Rb3AsSe4 [I-43m] by HSE06 hybrid DFT → crystallographic density Dx 3.689 g/cm³, average distance from each atom to its closest neighbor 2.737 angstrom, cell parameter a 8.352 angstrom, mean bond length between the As site and its 4 nearest neighbours 2.333 angstrom
TiAu2 [I4/mmm] by r2SCAN meta-GGA → crystallographic density Dx 14.49 g/cm³, decomposition energy (negative if stable) 5 meV atom⁻¹, cohesive energy per atom 4.33 eV per atom, total DOS at the Fermi energy 0.41 per eV per atom
L10 FeNi [P4/mmm] by r2SCAN meta-GGA → crystallographic density Dx 8.55 g/cm³, decomposition energy (negative if stable) -7 meV atom⁻¹, cohesive energy per atom 4.75 eV per atom, total DOS at the Fermi energy 0.61 per eV per atom; vs experiment: FeNi (tetrataenite, P4/mmm): density = 8.275 g/cm³ (calculated from cell)
Zr2CO [C2/c] by r2SCAN meta-GGA → crystallographic density Dx 6.92 g/cm³, decomposition energy (negative if stable) 45 meV atom⁻¹, cohesive energy per atom 7.40 eV per atom, total DOS at the Fermi energy 0.30 per eV per atom